DFT results

[PBEsol+DMFT] Ni2Co3In3 (P-62m): γ = 160.48 mJ/(mol K²)